Computed values

Task: estimate the DFT (r2SCAN) result for the (011) surface of Ba6NiBi2 [Amm2].
Answer: surface energy 0.31 J/m2